Computed values

Task: estimate the r2SCAN + SOC result for La2GeI2 in R-3m (remark: The undoped crystal's own electrons and holes change the coefficient by 10 μV/K or more up to 10¹⁹ per cm³ at 600 K and up to 10²⁰ at 900 K, and the second set's often at heavier doping and lower temperature too. Those values, of which some even have their sign reversed, hang on the gap, and on giving electrons and holes the same relaxation time. r2SCAN usually makes a gap too narrow. HSE06 gives these bands a gap of 0.60 eV).
Answer: n_i at 300 K 2.7e+15 cm⁻³, n_i at 600 K 1.7e+18 cm⁻³ and n_i at 900 K 1.9e+19 cm⁻³

Task: estimate the r2SCAN + SOC result for AgSbTeO6 in P-31c (remark: The undoped crystal's own electrons and holes change the coefficient by 10 μV/K or more up to 10¹⁸ per cm³ at 600 K and up to 10²⁰ at 900 K, and the second set's often at heavier doping and lower temperature too. Those values, of which some even have their sign reversed, hang on the gap, and on giving electrons and holes the same relaxation time. r2SCAN usually makes a gap too narrow. HSE06 gives these bands a gap of 1.85 eV).
Answer: n_i at 600 K 3.1e+17 cm⁻³ and n_i at 900 K 4.4e+18 cm⁻³

Task: estimate the r2SCAN + SOC result for monoclinic Sr₃Si₂As₄ in C2/c, no. 15 (remark: The undoped crystal's own electrons and holes change the coefficient by 10 μV/K or more up to 10¹⁸ per cm³ at 900 K, and the second set's often at heavier doping and lower temperature too. Those values hang on the gap, and on giving electrons and holes the same relaxation time. r2SCAN usually makes a gap too narrow. HSE06 gives these bands a gap of 1.47 eV).
Answer: n_i at 600 K 8.1e+14 cm⁻³ and n_i at 900 K 9.3e+16 cm⁻³

Task: estimate the r2SCAN + SOC result for tetragonal AgCuHgSnTe₄ in I4̄, no. 82 (remark: The undoped crystal's own electrons and holes change the coefficient by 10 μV/K or more up to 10²⁰ per cm³ at 300 K, up to 10²⁰ at 600 K and up to 10²⁰ at 900 K, and the second set's often at heavier doping and lower temperature too. Those values, of which some even have their sign reversed, hang on the overlap, and on giving electrons and holes the same relaxation time. r2SCAN can close a real gap. HSE06 gives these bands a gap of 0.11 eV).
Answer: n_i at 300 K 3.7e+19 cm⁻³, n_i at 600 K 5.2e+19 cm⁻³ and n_i at 900 K 7.8e+19 cm⁻³

Task: estimate the r2SCAN + SOC result for orthorhombic Ag₂SnTe₂Se in Cmc2₁, no. 36 (remark: The undoped crystal's own electrons and holes change the coefficient by 10 μV/K or more up to 10¹⁹ per cm³ at 300 K, up to 10²⁰ at 600 K and up to 10²⁰ at 900 K, and the second set's often at heavier doping and lower temperature too. Those values, of which some even have their sign reversed, hang on the gap, and on giving electrons and holes the same relaxation time. r2SCAN usually makes a gap too narrow. HSE06 gives these bands a gap of 0.37 eV).
Answer: n_i at 300 K 5.2e+17 cm⁻³, n_i at 600 K 4.7e+18 cm⁻³ and n_i at 900 K 2e+19 cm⁻³

Q: What does HSE06 + SOC give for Hg2CdTeSe2 in Cmc21?
A: The n_i at 300 K is 6e+15 cm⁻³, the n_i at 600 K is 3.3e+17 cm⁻³ and the n_i at 900 K is 1.7e+18 cm⁻³.

Q: What does HSE06 + SOC give for TlSe-type In₀.₅Ga₀.₅Se in I4/mcm, no. 140?
A: The n_i at 300 K is 1.5e+18 cm⁻³, the n_i at 600 K is 1e+19 cm⁻³ and the n_i at 900 K is 2.5e+19 cm⁻³.

Q: What does r2SCAN + SOC give for cubic Pt₃Bi₂Se₂ in I2₁3, no. 199 (remark: The undoped crystal's own electrons and holes change the coefficient by 10 μV/K or more up to 10²¹ per cm³ at 300 K, up to 10²¹ at 600 K and up to 10²¹ at 900 K, and the second set's often at heavier doping and lower temperature too. Those values, of which some even have their sign reversed, hang on the overlap, and on giving electrons and holes the same relaxation time. r2SCAN can close a real gap. HSE06 gives these bands no gap)?
A: The n_i at 300 K is 1.2e+21 cm⁻³, the n_i at 600 K is 1.3e+21 cm⁻³ and the n_i at 900 K is 1.4e+21 cm⁻³.

Task: estimate the r2SCAN + SOC result for Mg2CoH5 in P4/nmm (remark: The undoped crystal's own electrons and holes change the coefficient by 10 μV/K or more up to 10¹⁹ per cm³ at 600 K and up to 10²⁰ at 900 K, and the second set's often at heavier doping and lower temperature too. Those values, of which some even have their sign reversed, hang on the gap, and on giving electrons and holes the same relaxation time. r2SCAN usually makes a gap too narrow. HSE06 gives these bands a gap of 1.32 eV).
Answer: n_i at 300 K 3e+16 cm⁻³, n_i at 600 K 3.6e+18 cm⁻³ and n_i at 900 K 2.2e+19 cm⁻³

Q: What does r2SCAN + SOC give for hexagonal Ca₃Rh(CN)₃ in P6₃/m, no. 176 (remark: The undoped crystal's own electrons and holes change the coefficient by 10 μV/K or more up to 10¹⁸ per cm³ at 600 K and up to 10¹⁹ at 900 K, and the second set's often at heavier doping and lower temperature too. Those values, of which some even have their sign reversed, hang on the gap, and on giving electrons and holes the same relaxation time. r2SCAN usually makes a gap too narrow. HSE06 gives these bands a gap of 1.29 eV)?
A: The n_i at 600 K is 1.1e+17 cm⁻³ and the n_i at 900 K is 2.8e+18 cm⁻³.

Task: estimate the r2SCAN + SOC result for monoclinic InTeBr in P2₁/c, no. 14.
Answer: n_i at 900 K 6.8e+14 cm⁻³

Q: What does r2SCAN + SOC give for pyrargyrite (silver orthothioantimonite)?
A: The n_i at 600 K is 1e+15 cm⁻³ and the n_i at 900 K is 7.9e+16 cm⁻³.